## Ag₂Ga₂S₃Te (C2), +0.75% biaxial strain in the (010) plane
DFT (r2SCAN) results
E_strain: 0.520 meV/atom
average in-plane normal stress (+ tensile, − compressive): 0.472 GPa

## Hf₄Se₃Te₅, 2D slab, +0.75% biaxial strain in its plane
DFT (r2SCAN) results
E_strain: 0.981 meV/atom
mean normal membrane stress (tension positive): 0.546 N/m

## AsIn₆N₄P (P3m1), +2% biaxial strain in the (0001) plane, other dimensions held
DFT (PBEsol) results
remark: doubtful
E_strain: 9.112 meV/atom

## Hg₃S₂Se₂Zn (P3m1), +1% uniaxial strain along [1-100]
DFT (LDA) results
E_strain: 0.296 meV/atom
σ (uniaxial, tension positive): 0.423 GPa

## Mo₈Nb₂Ta (C2/m), +1% biaxial strain in the (001) plane
PET-OMat-S (machine-learned potential) results
E_strain: 3.216 meV/atom
average in-plane normal stress (+ tensile, − compressive): 3.171 GPa

## Fe₅Mn₂Ti (I4/mmm), -1.5% biaxial strain in the (001) plane
SevenNet-l3i5 (machine-learned potential) results
E_strain: 4.056 meV/atom
average in-plane normal stress (+ tensile, − compressive): -4.128 GPa

## LaO₄Sr (Cm), +2.25% biaxial strain in the (100) plane, other dimensions held
DFT (PBEsol) results
E_strain: 7.392 meV/atom
average in-plane normal stress (+ tensile, − compressive): 3.102 GPa

## Ag₂HgS₄Sn (I4̄2m), +1% uniaxial strain along [001], other dimensions held
MACE-MPA-0 (machine-learned potential) results
E_strain: 0.459 meV/atom
σ (uniaxial, tension positive): 0.575 GPa

## AuMoZr₂ (Fm3̄m), +3% biaxial strain in the (001) plane, other dimensions held
EAM (force field) results
E_strain: 33.66 meV/atom
average in-plane normal stress (+ tensile, − compressive): 8.361 GPa

## Cl₆CsInPb (P312), +0.75% biaxial strain in the (0001) plane
DFT (PBEsol) results
E_strain: 0.306 meV/atom
average in-plane normal stress (+ tensile, − compressive): 0.197 GPa

## AsGa₂P (P3m1), +2.25% shear strain between [11-20] and [1-100]
DFT (PBEsol) results
E_strain: 1.632 meV/atom
shear stress σs: 1.089 GPa

## MgHg2ZnSe4 (R3m), +1.6% uniaxial strain along [0001]
SevenNet-0 (machine-learned potential) results
E_strain: 1.246 meV/atom
σ (uniaxial, tension positive): 0.900 GPa

## Ca4As2BrI (R-3m), +3% shear strain between [11-20] and [1-100]
DFT (PBEsol) results
E_strain: 1.972 meV/atom
shear stress σs: 0.737 GPa

## Cl₅Cs₂In (P4/mmm), +0.5% uniaxial strain along [100]
PET-OMat-S (machine-learned potential) results
E_strain: 0.045 meV/atom
σ (uniaxial, tension positive): 0.075 GPa

## SrSbS4 (P-1), +3% biaxial strain in the (001) plane
DFT (PBEsol) results
E_strain: 4.844 meV/atom
average in-plane normal stress (+ tensile, − compressive): 0.885 GPa

## Br₂NbTe₂ (P1̄), +4.5% biaxial strain in the (001) plane, other dimensions held
r²SCAN+D3(BJ) results
E_strain: 33.94 meV/atom
average in-plane normal stress (+ tensile, − compressive): 3.673 GPa

## GaMg₂N₄P (Pmn2₁), +0.8% biaxial strain in the (001) plane
PET-OMat-S (machine-learned potential) results
E_strain: 1.466 meV/atom
average in-plane normal stress (+ tensile, − compressive): 2.563 GPa

## Cd₂SSe (R3̄m), +4.5% shear strain between [1-100] and [11-20]
rev-vdW-DF2 results
E_strain: 4.005 meV/atom
shear stress σs: 1.372 GPa

## NiSiV (Pnma), -3% biaxial strain in the (010) plane
PET-OMat-S (machine-learned potential) results
E_strain: 20.95 meV/atom
average in-plane normal stress (+ tensile, − compressive): -9.378 GPa

## Al₂In₂P₃Sb (R3m), +2% biaxial strain in the (11-20) plane, other dimensions held
DFT (r2SCAN) results
E_strain: 10.05 meV/atom
average in-plane normal stress (+ tensile, − compressive): 3.058 GPa

## Ba2ZrS2Te2 (I4/mmm), +3% uniaxial strain along [001], other dimensions held
SevenNet-0 (machine-learned potential) results
E_strain: 3.635 meV/atom
σ (uniaxial, tension positive): 1.089 GPa

## Y2MnZrS6 (R3), +0.8% biaxial strain in the (10-10) plane
PET-OMat-S (machine-learned potential) results
E_strain: 0.741 meV/atom
average in-plane normal stress (+ tensile, − compressive): 0.650 GPa

## Ge₂IrPtSi₂ (R3̄m), +1.2% biaxial strain in the (0001) plane
DFT (r2SCAN) results
remark: doubtful
E_strain: 2.413 meV/atom

## Cu₂HgSe₄Si (I4̄2m), -4.5% biaxial strain in the (001) plane
PBEsol+D3(BJ) results
E_strain: 20.98 meV/atom
average in-plane normal stress (+ tensile, − compressive): -3.577 GPa

## AuEu (Cmcm), -0.8% biaxial strain in the (001) plane
PET-OMat-S (machine-learned potential) results
E_strain: 0.574 meV/atom
average in-plane normal stress (+ tensile, − compressive): -0.419 GPa

## Al₂GaN₄Sc (P3m1), +1% uniaxial strain along [0001]
DFT (r2SCAN) results
E_strain: 0.971 meV/atom
σ (uniaxial, tension positive): 2.709 GPa

## tetragonal HfO₂, +3.6% shear strain between [001] and [110]
PET-MAD-S 1.6 (machine-learned potential) results
E_strain: 0.822 meV/atom
shear stress σs: 0.645 GPa

## As₂GaIn₃Sb₂ (Pmm2), -0.5% uniaxial strain along [010]
PET-OMat-S (machine-learned potential) results
E_strain: 0.145 meV/atom
σ (uniaxial, tension positive): -0.298 GPa

## Al₃GaP₂Sb₂ (Cm), +3% biaxial strain in the (001) plane, other dimensions held
PET-OMat-S (machine-learned potential) results
E_strain: 18.65 meV/atom
average in-plane normal stress (+ tensile, − compressive): 3.721 GPa

## Bi2Sb2SSeTe4 (Cm), +2% uniaxial strain along [001], other dimensions held
r²SCAN+D3(BJ) results
E_strain: 2.820 meV/atom
σ (uniaxial, tension positive): 1.390 GPa

## Al₂AsIn₄Sb₅ (P3m1), -2% biaxial strain in the (0001) plane
r²SCAN+D3(BJ) results
E_strain: 8.825 meV/atom
average in-plane normal stress (+ tensile, − compressive): -2.304 GPa

## GeS₂Se₆Sn₃ (P3m1), +1.2% uniaxial strain along [1-100]
SevenNet-0+D3(BJ) (machine-learned potential) results
E_strain: 0.739 meV/atom
σ (uniaxial, tension positive): 0.818 GPa